formula  space group  functional  remark  result
C2 S1 Sc4 Se1  Amm2  r²SCAN  -  unit-cell volume (16 atoms) 253.7 Å³; volume per atom 15.85 Å³
Mo7 Nb1  Cmmm  HISS  -  unit cell volume 249.4 Å³; number of formula units Z 2; volume per atom 15.59 Å³
Cd2 Ga1 Mg1  Cmcm  GGA-PBEsol  doubtful  unit cell volume 320.6 Å³; number of formula units Z 4
RbNCO  R3m  HSE06  -  volume of the unit cell (hexagonal axes, 12 atoms) 281.7 Å³
Co3 Ir1  C2/m  GGA-PBEsol  -  unit-cell volume (8 atoms) 91.23 Å³
Cu1 Ni1 S2  P6₃/mmc  MACE-MPA-0 (machine-learned potential)  -  unit cell volume 134.0 Å³; number of formula units Z 2
Ca3 Si1 Te1  P6̄m2  GGA-PBEsol  -  unit cell volume (5 atoms) 145.8 Å³; volume per atom 29.16 Å³
Mg1 S4 Sm2  Fd3̄m  r²SCAN  -  conventional cell volume 1454 Å³; number of formula units Z 8
Mg1 Mo1 O4  P1̄  r²SCAN  -  unit cell volume 130.8 Å³; number of formula units Z 2
C1 Ga1 Nb1 Zr1  P6̄m2  r²SCAN  -  unit cell volume (Z = 2) 124.6 Å³
Pd9 Ta2 Y1  P4/mmm  r²SCAN  -  volume of the unit cell 190.2 Å³; number of atoms in the cell 12
Bi2 Sr1 Te4  R3̄m  r²SCAN  -  cell volume (hexagonal axes, Z = 3) 776.2 Å³; volume per atom 36.96 Å³